Task: estimate the GGA-PBEsol result for TiCo4Pt in F-43m.
Answer: lowest optical phonon at the zone centre (negative if imaginary) 84.94 cm⁻¹

Task: estimate the r²SCAN result for Pt2AgGa in P4/mmm (remark: without LO-TO splitting).
Answer: highest zone-center phonon frequency 227 cm⁻¹

Q: What does r2SCAN + SOC give for LaCo2Al2B in P4/mmm?
A: The spin magnetisation is 0.20 T.

Task: estimate the r²SCAN result for NaScS2 in R-3m (300 K).
Answer: frequency below which heat is carried (50%) 112 cm-1 and frequency below which heat is carried (90%) 254 cm-1

Task: estimate the DD-RSH-CAM result for Se on Zn's site in Zn2SeS in P3m1 (site 1b at 1/3 2/3 0.48) (remark: further charges may be stable).
Answer: transition level above valence band (+2/+1) 0.55 eV, transition level below conduction band (+2/+1) 2.73 eV, transition level above valence band (+1/0) 1.07 eV, transition level below conduction band (+1/0) 2.22 eV, transition level above valence band (0/-2) 2.13 eV and transition level below conduction band (0/-2) 1.16 eV

Task: estimate the r²SCAN result for Hf3Ir5 in Cmmm.
Answer: permittivity at 633 nm (ε1) 7.7 and permittivity at 633 nm (ε2) 25

Task: estimate the r2SCAN + SOC result for TiPtSi in F-43m (remark: The undoped crystal's own electrons and holes change the coefficient by 10 μV/K or more up to 10¹⁹ per cm³ at 900 K, and the second set's often at heavier doping and lower temperature too. Those values hang on the gap, and on giving electrons and holes the same relaxation time. HSE06 gives these bands a gap of 1.55 eV).
Answer: undoped Seebeck coefficient (600 K) -355 μV/K and undoped Seebeck coefficient (900 K) -223 μV/K

Q: What does r2SCAN+rVV10 give for K2ZnSiTe4 in I-42m?
A: The calculated band gap is 1.18 eV.

Task: estimate the r²SCAN result for SrMgPdZn2 in Imm2.
Answer: elastic constant (C11) 68.9 GPa, elastic constant (C12) 39.0 GPa, elastic constant (C13) 48.1 GPa, elastic constant (C22) 73.6 GPa, elastic constant (C23) 46.5 GPa and elastic constant (C33) 81.3 GPa

Q: What does r²SCAN give for Fe2Pd4Pt in Immm?
A: The volume is 14.6 Å³ per atom.

Q: What does HSE03 give for the (10-10) surface of Ca2PdAl3 in P63/mmc (9.7 Å film) (remark: doubtful: it includes the strain energy of another functional's geometry)?
A: The surface energy is 0.85 J/m².

Q: What does r²SCAN give for Ir6Zn5Sn in Immm?
A: The formation energy is -0.21 eV per atom.

Q: What does r²SCAN give for MgInTiS4 in Imma?
A: The hole mass (along c) is 2.6 m_e, the hole mass (along a) is 3.9 m_e and the hole mass (along b) is 5.5 m_e.

Q: What does r2SCAN+rVV10 give for bilayer Nb2PdSe6?
A: The normal stiffness is 62.7 GPa/nm, the shear stiffness is 22.1 GPa/nm and the gap between the layers' outermost nuclei is 2.362 Å.

Q: What does r²SCAN give for Ca3Au3Ga8 in C2/m?
A: The width of hyperbolic range is 0.00 eV and the mean interband ε2 from 800 to 2500 nm is 52.

Q: What does r²SCAN give for MgTa2Ir3 in P4/mmm?
A: The plasma frequency is 5.71 eV, the rms Fermi velocity is 5.55 ×10⁵ m/s, the resistivity times mean free path is 9.75 ×10⁻¹⁶ Ω m², the lowest plasma frequency is 4.94 eV, the highest plasma frequency is 6.06 eV and the resistivity times mean free path along best axis is 8.29 ×10⁻¹⁶ Ω m².